According to DFT-LDA, C4H2N4S4 in C2/c, No. 15 (external pressure of 6 GPa) (remark: doubtful) has an effective mass of electrons of 1.59 m_e. At the r2SCAN shifted to the HSE06 gap level, Hg2P3Cl in C2/c shows a calculated absorption onset energy minus bandgap of 0.53 eV, a direct optical absorption onset E_onset at 10 μm⁻¹ of 2.44 eV, an α at 589 nm (direct transitions only) of 0.00 per μm and a photovoltaic efficiency limit of a 0.5 μm film from direct optical transitions of 12.2 %. At the DFT (r2SCAN) level, Zn4HfSc in F-43m, No. 216 shows a σ_abs/V for a small spherical nanoparticle in water at λ = 400–700 nm of 24 μm²/μm³ and a σ_abs/V for a small spherical nanoparticle in water at λ = 700–1350 nm of 4.3 μm²/μm³. According to DFT (PBEsol), Ca2PtAuP2 in P-6m2 (+3% biaxial strain in the (001) plane) has a frequency of the lowest Γ-point optical mode (negative values denote imaginary frequencies) of 46.44 cm-1. According to DFT (r2SCAN), SnMnSc2C in P4/mmm, No. 123 has a N(EF) of 0.18 per eV per atom. At the DFT (r2SCAN) level, Sn2Ga2Au7Ag in I4/mmm, No. 139 shows a first-neighbor distance r(Au–Ga) of 2.48 Å, a first-neighbor distance r(Ag–Au) of 2.80 Å and a first-neighbor distance r(Au–Sn) of 2.83 Å. At the hybrid DFT (HSE06) level, SnTi2O6 in P-31m, No. 162 shows a calculated bandgap energy of 3.5 eV. At the DFT (r2SCAN) level, BaMn2As2 (barium manganese arsenide) in I4/mmm, No. 139 shows an asymptotic Curie temperature of -2410 K and a spin-wave velocity vsw (maximum) of 37 km s⁻¹. At the DFT (r2SCAN) level, Pd14MnZr in P4/mmm, No. 123 shows a first-neighbor distance r(Mn–Pd) of 2.77 Å, a distance between nearest palladium atoms of 2.77 Å and a first-neighbor distance r(Zr–Pd) of 2.77 Å. According to r2SCAN+rVV10, C14H8Cl3N3O5Pb in P-1, No. 2 has a first-neighbor distance r(C–H) of 1.08 Å, a first-neighbor distance r(C–O) of 1.23 Å, a first-neighbor distance r(O–N) of 1.25 Å, a first-neighbor distance r(C–N) of 1.32 Å, a distance between nearest carbon atoms of 1.36 Å and a first-neighbor distance r(C–Cl) of 1.77 Å. According to r2SCAN+rVV10, the (112) face of AuPrSb2 in P4/nmm, No. 129 (top layer Sb, then Pr2Au2Sb2) has a surface energy σ of 0.9 J/m2. According to DFT (r2SCAN), SnInRbF6 in P312, No. 149 has a me* (DOS) of 1.1 m_e, an electron effective density of states (Nc) at 300 K of 2.7e+19 cm⁻³, an energy separation between the two lowest conduction bands of 1.13 eV, a hole mass of 5.3 m_e, a hole DOS mass mdh of 11 m_e and a VB effective density of states at 300 K of 9.2e+20 cm⁻³.